Simulation summary

tetragonal DyPtCuGe2 [P4/nmm, #129]
functional: PBE
remark: 4f moments left out
net magnetic moment per formula unit: 0.00 μB

cubic Cu2MgO4 [Fd-3m, #227]
functional: r2SCAN
total spin moment: 4.00 μB per formula unit

BaLaAgSe3 [Cmcm]
functional: r2SCAN+rVV10
net magnetic moment: 0.00 μB per formula unit

Cs2TlCuF6 [Cmmm]
functional: r2SCAN+rVV10
total magnetic moment: 0.00 μB per formula unit

rhombohedral Cs3CI2 [R-3c, #167]
functional: r2SCAN
magnetic moment: 0.00 μB/formula unit

orthorhombic YNi2CuBe2 [Cmmm, #65]
functional: PBEsol
magnetic moment: 0.00 μB per formula unit

rhombohedral LiOsF6 [R-3, #148]
functional: r2SCAN
remark: other calculations of this phase find no net moment
magnetic moment: 3.00 μB per formula unit

monoclinic NiWO4 [P2/c, #13]
functional: r2SCAN+U
remark: in its own antiferromagnetic order
magnetic moment per formula unit: 0.00 μB

orthorhombic CrMnB2 [Amm2, #38]
functional: PBEsol
net magnetic moment: 0.00 μB per formula unit

Na2ZnSn3 [Cm]
functional: r2SCAN
net moment: 0.00 μB/formula unit

orthorhombic TiFe6Ga6 [Immm, #71]
functional: r2SCAN
magnetic moment: 13.76 μB/formula unit

rhombohedral KCu3V4O12 [R-3, #148]
functional: PBE+U
net magnetic moment: 0.08 μB/formula unit

orthorhombic Rb2HfSe3 [Cmcm, #63]
functional: r2SCAN+rVV10
total magnetic moment: 0.00 μB per formula unit

tetragonal ReOs2Al3Ge2 [P4/mmm, #123]
functional: r2SCAN
net moment per formula unit: 0.00 μB

K2AgCeBr6 [Fm-3m]
functional: r2SCAN
total spin moment: 1.0 μB per formula unit

trigonal KMoOsO6 [P-31m, #162]
functional: HSE06
remark: doubtful: a missing or small moment may come from starting with too little spin, or none
total magnetic moment: 0.01 μB per formula unit

orthorhombic Y4PbS2 [Cmcm, #63]
functional: r2SCAN
net magnetic moment: 0.00 μB/formula unit

cubic Ba2UCoS6 [Fm-3m, #225]
functional: PBEsol
remark: another spin order may be lower
total spin moment per formula unit: 1.0 μB

rhombohedral SnSb2Te4 [R-3m, #166]
functional: r2SCAN+rVV10
net magnetic moment: 0.00 μB/formula unit

orthorhombic ZnGa4ON4 [Cmc2_1, #36]
functional: r2SCAN
net moment: 0.00 μB per formula unit

tetragonal IrNi8 [I4/mmm, #139]
functional: optB88-vdW
total magnetic moment: 5.60 μB/formula unit

tetragonal Ca5Ni2Sb [I4/mcm, #140]
functional: r2SCAN
magnetic moment: 0.00 μB/formula unit

cubic Li2MnGe [Fm-3m, #225]
functional: PBE
magnetic moment per formula unit: 4.21 μB

monoclinic CaAlGeN3 [Cc, #9]
functional: r2SCAN
magnetic moment: 0.00 μB per formula unit